{"compound": "AgPt4La2Sb3", "space_group": "P-4m2", "method": "DFT-r2SCAN", "average atomic basin volume of lanthanum from Bader analysis [Å³]": 22.7, "average atomic basin volume of platinum from Bader analysis [Å³]": 24.0, "average atomic basin volume of silver from Bader analysis [Å³]": 18.6, "average atomic basin volume of antimony from Bader analysis [Å³]": 21.4}
{"compound": "europium digermanide", "space_group": "Cmmm", "method": "DFT-r2SCAN", "average atomic basin volume of europium from Bader analysis [Å³]": 20.8, "average atomic basin volume of germanium from Bader analysis [Å³]": 25.0}
{"compound": "C6H4N4S3", "space_group": "P21/c", "method": "r2SCAN+rVV10", "average atomic basin volume of carbon from Bader analysis [Å³]": 9.0, "average atomic basin volume of hydrogen from Bader analysis [Å³]": 5.2, "average atomic basin volume of nitrogen from Bader analysis [Å³]": 18.2, "average atomic basin volume of sulfur from Bader analysis [Å³]": 24.5}
{"compound": "AgMg3Ba2Ge4", "space_group": "P-4m2", "method": "DFT-r2SCAN", "average atomic basin volume of barium from Bader analysis [Å³]": 27.8, "average atomic basin volume of magnesium from Bader analysis [Å³]": 7.5, "average atomic basin volume of silver from Bader analysis [Å³]": 24.0, "average atomic basin volume of germanium from Bader analysis [Å³]": 35.4}
{"compound": "C20H18N2O6", "space_group": "P-1", "method": "r2SCAN+rVV10", "average atomic basin volume of carbon from Bader analysis [Å³]": 8.6, "average atomic basin volume of hydrogen from Bader analysis [Å³]": 6.2, "average atomic basin volume of oxygen from Bader analysis [Å³]": 16.8, "average atomic basin volume of nitrogen from Bader analysis [Å³]": 10.3}
{"compound": "Y2O6Se", "space_group": "I41/acd", "method": "DFT-r2SCAN", "average atomic basin volume of yttrium from Bader analysis [Å³]": 12.5, "average atomic basin volume of selenium from Bader analysis [Å³]": 7.3, "average atomic basin volume of oxygen from Bader analysis [Å³]": 13.5}
{"compound": "AgRb5As2", "space_group": "P63/mmc", "method": "r2SCAN+rVV10", "average atomic basin volume of rubidium from Bader analysis [Å³]": 32.7, "average atomic basin volume of silver from Bader analysis [Å³]": 33.9, "average atomic basin volume of arsenic from Bader analysis [Å³]": 51.7}
{"compound": "Hf2Rh4Pt2B", "space_group": "I4/mmm", "method": "DFT-r2SCAN", "average atomic basin volume of hafnium from Bader analysis [Å³]": 12.2, "average atomic basin volume of rhodium from Bader analysis [Å³]": 16.1, "average atomic basin volume of platinum from Bader analysis [Å³]": 18.4, "average atomic basin volume of boron from Bader analysis [Å³]": 5.3}
{"compound": "SnZnK2Te4", "space_group": "I-42m", "method": "r2SCAN+rVV10", "average atomic basin volume of potassium from Bader analysis [Å³]": 21.3, "average atomic basin volume of zinc from Bader analysis [Å³]": 16.7, "average atomic basin volume of tin from Bader analysis [Å³]": 23.9, "average atomic basin volume of tellurium from Bader analysis [Å³]": 44.3}
{"compound": "ZrOs2", "space_group": "P63/mmc", "method": "DFT-r2SCAN", "average atomic basin volume of zirconium from Bader analysis [Å³]": 13.1, "average atomic basin volume of osmium from Bader analysis [Å³]": 18.5}
{"compound": "VK6Br8", "space_group": "Fm-3m", "method": "r2SCAN+U+rVV10", "average atomic basin volume of potassium from Bader analysis [Å³]": 21.8, "average atomic basin volume of vanadium from Bader analysis [Å³]": 13.0, "average atomic basin volume of bromine from Bader analysis [Å³]": 42.6}
{"compound": "Mn4Zr3Ge4", "space_group": "Immm", "method": "DFT-r2SCAN", "average atomic basin volume of zirconium from Bader analysis [Å³]": 15.2, "average atomic basin volume of manganese from Bader analysis [Å³]": 13.5, "average atomic basin volume of germanium from Bader analysis [Å³]": 20.9}